Computed values

In9Au2Ca3 [Immm, orthorhombic] by r2SCAN -> plasma frequency 3.98 eV, rms Fermi velocity 7.30 ×10⁵ m/s, resistivity times mean free path 24.0 ×10⁻¹⁶ Ω m², lowest plasma frequency 3.57 eV, highest plasma frequency 4.47 eV, resistivity times mean free path along best axis 19.5 ×10⁻¹⁶ Ω m²
Y2ZrTe4 [C2/m] by r2SCAN+rVV10 -> plasma frequency 1.24 eV, rms Fermi velocity 3.19 ×10⁵ m/s, resistivity times mean free path 106 ×10⁻¹⁶ Ω m², lowest plasma frequency 1.15 eV, highest plasma frequency 1.39 eV, resistivity times mean free path along best axis 87.6 ×10⁻¹⁶ Ω m²
Zn8Cu4Mg [I4/m, tetragonal] by r2SCAN -> plasma frequency 7.84 eV, rms Fermi velocity 12.3 ×10⁵ m/s, resistivity times mean free path 10.1 ×10⁻¹⁶ Ω m², lowest plasma frequency 7.78 eV, highest plasma frequency 7.87 eV, resistivity times mean free path along best axis 10.1 ×10⁻¹⁶ Ω m²
ScPtGe [Pnma] by r2SCAN -> plasma frequency 3.97 eV, rms Fermi velocity 5.39 ×10⁵ m/s, resistivity times mean free path 17.8 ×10⁻¹⁶ Ω m², lowest plasma frequency 3.34 eV, highest plasma frequency 4.89 eV, resistivity times mean free path along best axis 11.4 ×10⁻¹⁶ Ω m²
ZnAu2Pt [P4mm, tetragonal] by r2SCAN -> plasma frequency 7.46 eV, rms Fermi velocity 11.0 ×10⁵ m/s, resistivity times mean free path 10.1 ×10⁻¹⁶ Ω m², lowest plasma frequency 7.23 eV, highest plasma frequency 7.89 eV, resistivity times mean free path along best axis 9.82 ×10⁻¹⁶ Ω m²
AlCu2Hf2 [P4/mbm, tetragonal] by r2SCAN -> plasma frequency 3.38 eV, rms Fermi velocity 3.86 ×10⁵ m/s, resistivity times mean free path 17.3 ×10⁻¹⁶ Ω m², lowest plasma frequency 2.25 eV, highest plasma frequency 4.90 eV, resistivity times mean free path along best axis 8.35 ×10⁻¹⁶ Ω m²
RhNi2 [Immm, orthorhombic] by r2SCAN -> plasma frequency 6.04 eV, rms Fermi velocity 4.71 ×10⁵ m/s, resistivity times mean free path 7.50 ×10⁻¹⁶ Ω m², lowest plasma frequency 5.49 eV, highest plasma frequency 6.77 eV, resistivity times mean free path along best axis 5.48 ×10⁻¹⁶ Ω m²
GaInAg6 [P4/mmm, tetragonal] by r2SCAN -> plasma frequency 8.02 eV, rms Fermi velocity 12.3 ×10⁵ m/s, resistivity times mean free path 9.62 ×10⁻¹⁶ Ω m²